Calculated properties

[r²SCAN+U] orthorhombic Cr1 O4 U1 in Pbcn: isochoric heat capacity CV at T = 50 K = 15.0 J/(mol K), isochoric heat capacity CV at T = 100 K = 43.2 J/(mol K), isochoric heat capacity CV at T = 200 K = 90.6 J/(mol K), isochoric heat capacity CV at T = 298 K = 115.8 J/(mol K), isochoric heat capacity CV at T = 600 K = 139.2 J/(mol K), isochoric heat capacity CV at T = 1000 K = 145.8 J/(mol K)
[r2SCAN] monteponite (CdO): isochoric heat capacity CV at T = 50 K = 10.6 J/(mol K), isochoric heat capacity CV at T = 100 K = 24.6 J/(mol K), isochoric heat capacity CV at T = 200 K = 39.0 J/(mol K), isochoric heat capacity CV at T = 298 K = 44.2 J/(mol K), isochoric heat capacity CV at T = 600 K = 48.4 J/(mol K), isochoric heat capacity CV at T = 1000 K = 49.4 J/(mol K); vs observed: heat capacity = 43.4 J/(mol K) (rock-salt)
[r²SCAN+rVV10] CdAs2 in I4122: isochoric heat capacity CV at T = 50 K = 29.1 J/(mol K), isochoric heat capacity CV at T = 100 K = 51.9 J/(mol K), isochoric heat capacity CV at T = 200 K = 67.2 J/(mol K), isochoric heat capacity CV at T = 298 K = 71.1 J/(mol K), isochoric heat capacity CV at T = 600 K = 73.8 J/(mol K), isochoric heat capacity CV at T = 1000 K = 74.4 J/(mol K)
[r2SCAN] AgMn2InS4 in I-42m: isochoric heat capacity CV at T = 50 K = 63.2 J/(mol K), isochoric heat capacity CV at T = 100 K = 114.4 J/(mol K), isochoric heat capacity CV at T = 200 K = 166.4 J/(mol K), isochoric heat capacity CV at T = 298 K = 183.2 J/(mol K), isochoric heat capacity CV at T = 600 K = 195.2 J/(mol K), isochoric heat capacity CV at T = 1000 K = 197.6 J/(mol K)
[r2SCAN] Gd(OH)3 in P63/m: isochoric heat capacity CV at T = 50 K = 15.4 J/(mol K), isochoric heat capacity CV at T = 100 K = 42.7 J/(mol K), isochoric heat capacity CV at T = 200 K = 86.8 J/(mol K), isochoric heat capacity CV at T = 298 K = 111.3 J/(mol K), isochoric heat capacity CV at T = 600 K = 137.2 J/(mol K), isochoric heat capacity CV at T = 1000 K = 148.4 J/(mol K)
[r2SCAN] Al(IO3)3 in P63: isochoric heat capacity CV at T = 50 K = 48 J/(mol K), isochoric heat capacity CV at T = 100 K = 110 J/(mol K), isochoric heat capacity CV at T = 200 K = 192 J/(mol K), isochoric heat capacity CV at T = 298 K = 240 J/(mol K), isochoric heat capacity CV at T = 600 K = 296 J/(mol K), isochoric heat capacity CV at T = 1000 K = 313 J/(mol K)
[r2SCAN] Zr2Ag in I4/mmm: isochoric heat capacity CV at T = 50 K = 30.0 J/(mol K), isochoric heat capacity CV at T = 100 K = 55.5 J/(mol K), isochoric heat capacity CV at T = 200 K = 69.0 J/(mol K), isochoric heat capacity CV at T = 298 K = 72.0 J/(mol K), isochoric heat capacity CV at T = 600 K = 74.1 J/(mol K), isochoric heat capacity CV at T = 1000 K = 74.7 J/(mol K)
[r²SCAN+U] hexagonal Fe2 O9 Se3 in P6₃/m: isochoric heat capacity CV at T = 50 K = 49 J/(mol K), isochoric heat capacity CV at T = 100 K = 119 J/(mol K), isochoric heat capacity CV at T = 200 K = 214 J/(mol K), isochoric heat capacity CV at T = 298 K = 265 J/(mol K), isochoric heat capacity CV at T = 600 K = 321 J/(mol K), isochoric heat capacity CV at T = 1000 K = 339 J/(mol K)
[r2SCAN] pyrite-type SnN₂: isochoric heat capacity CV at T = 50 K = 5.1 J/(mol K), isochoric heat capacity CV at T = 100 K = 16.8 J/(mol K), isochoric heat capacity CV at T = 200 K = 36.9 J/(mol K), isochoric heat capacity CV at T = 298 K = 50.4 J/(mol K), isochoric heat capacity CV at T = 600 K = 66.6 J/(mol K), isochoric heat capacity CV at T = 1000 K = 71.7 J/(mol K)
[r2SCAN] tetragonal Ba1 Nd2 O5 Zn1 in I4/mcm: isochoric heat capacity CV at T = 50 K = 43.2 J/(mol K), isochoric heat capacity CV at T = 100 K = 104.4 J/(mol K), isochoric heat capacity CV at T = 200 K = 166.5 J/(mol K), isochoric heat capacity CV at T = 298 K = 191.7 J/(mol K), isochoric heat capacity CV at T = 600 K = 215.1 J/(mol K), isochoric heat capacity CV at T = 1000 K = 220.5 J/(mol K)
[r2SCAN] L10-ordered FeAu: isochoric heat capacity CV at T = 50 K = 20.0 J/(mol K), isochoric heat capacity CV at T = 100 K = 37.0 J/(mol K), isochoric heat capacity CV at T = 200 K = 46.0 J/(mol K), isochoric heat capacity CV at T = 298 K = 48.0 J/(mol K), isochoric heat capacity CV at T = 600 K = 49.4 J/(mol K), isochoric heat capacity CV at T = 1000 K = 49.8 J/(mol K)
[r2SCAN] AcTiAsO2 in Cmcm: isochoric heat capacity CV at T = 50 K = 26.5 J/(mol K), isochoric heat capacity CV at T = 100 K = 60.5 J/(mol K), isochoric heat capacity CV at T = 200 K = 95.0 J/(mol K), isochoric heat capacity CV at T = 298 K = 108.5 J/(mol K), isochoric heat capacity CV at T = 600 K = 120.0 J/(mol K), isochoric heat capacity CV at T = 1000 K = 123.0 J/(mol K)
[r2SCAN] monoclinic O11 Te4 Y2 in C2/c: isochoric heat capacity CV at T = 50 K = 66 J/(mol K), isochoric heat capacity CV at T = 100 K = 162 J/(mol K), isochoric heat capacity CV at T = 200 K = 275 J/(mol K), isochoric heat capacity CV at T = 298 K = 333 J/(mol K), isochoric heat capacity CV at T = 600 K = 394 J/(mol K), isochoric heat capacity CV at T = 1000 K = 413 J/(mol K)
[r2SCAN] triclinic B4 Cu1 Li6 O10 in P-1: isochoric heat capacity CV at T = 50 K = 34 J/(mol K), isochoric heat capacity CV at T = 100 K = 107 J/(mol K), isochoric heat capacity CV at T = 200 K = 239 J/(mol K), isochoric heat capacity CV at T = 298 K = 326 J/(mol K), isochoric heat capacity CV at T = 600 K = 441 J/(mol K), isochoric heat capacity CV at T = 1000 K = 489 J/(mol K)
[r2SCAN] TeO2 in Ima2: isochoric heat capacity CV at T = 50 K = 16.2 J/(mol K), isochoric heat capacity CV at T = 100 K = 31.5 J/(mol K), isochoric heat capacity CV at T = 200 K = 49.8 J/(mol K), isochoric heat capacity CV at T = 298 K = 59.4 J/(mol K), isochoric heat capacity CV at T = 600 K = 69.9 J/(mol K), isochoric heat capacity CV at T = 1000 K = 72.9 J/(mol K); vs observed: TeO2 (P41212): heat capacity = 15.89 cal/(mol K) (298 K)
[r2SCAN] cubic Fe1 Mo1 Si1 in F-43m: isochoric heat capacity CV at T = 50 K = 5.4 J/(mol K), isochoric heat capacity CV at T = 100 K = 25.5 J/(mol K), isochoric heat capacity CV at T = 200 K = 53.4 J/(mol K), isochoric heat capacity CV at T = 298 K = 63.9 J/(mol K), isochoric heat capacity CV at T = 600 K = 71.7 J/(mol K), isochoric heat capacity CV at T = 1000 K = 73.8 J/(mol K)
[r2SCAN] orthorhombic La1 N2 O1 Ta1 in Pmc2₁: isochoric heat capacity CV at T = 50 K = 21.5 J/(mol K), isochoric heat capacity CV at T = 100 K = 48.5 J/(mol K), isochoric heat capacity CV at T = 200 K = 82.0 J/(mol K), isochoric heat capacity CV at T = 298 K = 98.5 J/(mol K), isochoric heat capacity CV at T = 600 K = 116.5 J/(mol K), isochoric heat capacity CV at T = 1000 K = 121.5 J/(mol K)
[r²SCAN+rVV10] Pb2CdBr6 in P-3: isochoric heat capacity CV at T = 50 K = 134.1 J/(mol K), isochoric heat capacity CV at T = 100 K = 192.6 J/(mol K), isochoric heat capacity CV at T = 200 K = 216.0 J/(mol K), isochoric heat capacity CV at T = 298 K = 220.5 J/(mol K), isochoric heat capacity CV at T = 600 K = 223.2 J/(mol K), isochoric heat capacity CV at T = 1000 K = 224.1 J/(mol K)
[r2SCAN] cubic Ag3 Au1 Se2 in I4₁32: isochoric heat capacity CV at T = 50 K = 91.2 J/(mol K), isochoric heat capacity CV at T = 100 K = 126.6 J/(mol K), isochoric heat capacity CV at T = 200 K = 142.8 J/(mol K), isochoric heat capacity CV at T = 298 K = 146.4 J/(mol K), isochoric heat capacity CV at T = 600 K = 148.8 J/(mol K), isochoric heat capacity CV at T = 1000 K = 149.4 J/(mol K)
[r2SCAN] cubic Dy1 Na1 O8 Pd6 in Pm-3: isochoric heat capacity CV at T = 50 K = 53 J/(mol K), isochoric heat capacity CV at T = 100 K = 146 J/(mol K), isochoric heat capacity CV at T = 200 K = 259 J/(mol K), isochoric heat capacity CV at T = 298 K = 318 J/(mol K), isochoric heat capacity CV at T = 600 K = 374 J/(mol K), isochoric heat capacity CV at T = 1000 K = 390 J/(mol K)
[r²SCAN+U] cubic Mg6 Mn1 O8 in Fm-3m: isochoric heat capacity CV at T = 50 K = 9 J/(mol K), isochoric heat capacity CV at T = 100 K = 60 J/(mol K), isochoric heat capacity CV at T = 200 K = 194 J/(mol K), isochoric heat capacity CV at T = 298 K = 270 J/(mol K), isochoric heat capacity CV at T = 600 K = 344 J/(mol K), isochoric heat capacity CV at T = 1000 K = 363 J/(mol K)
[r2SCAN] Ga5P3Se2S in Pmm2: isochoric heat capacity CV at T = 50 K = 66 J/(mol K), isochoric heat capacity CV at T = 100 K = 141 J/(mol K), isochoric heat capacity CV at T = 200 K = 218 J/(mol K), isochoric heat capacity CV at T = 298 K = 245 J/(mol K), isochoric heat capacity CV at T = 600 K = 266 J/(mol K), isochoric heat capacity CV at T = 1000 K = 272 J/(mol K)
[r2SCAN] tetragonal Ga5 W2 in P4/mbm: isochoric heat capacity CV at T = 50 K = 56.0 J/(mol K), isochoric heat capacity CV at T = 100 K = 119.0 J/(mol K), isochoric heat capacity CV at T = 200 K = 156.8 J/(mol K), isochoric heat capacity CV at T = 298 K = 165.9 J/(mol K), isochoric heat capacity CV at T = 600 K = 172.2 J/(mol K), isochoric heat capacity CV at T = 1000 K = 173.6 J/(mol K)
[r2SCAN] cubic N12 P6 S1 Zn4 in I-43m: isochoric heat capacity CV at T = 50 K = 34 J/(mol K), isochoric heat capacity CV at T = 100 K = 117 J/(mol K), isochoric heat capacity CV at T = 200 K = 248 J/(mol K), isochoric heat capacity CV at T = 298 K = 340 J/(mol K), isochoric heat capacity CV at T = 600 K = 483 J/(mol K), isochoric heat capacity CV at T = 1000 K = 536 J/(mol K)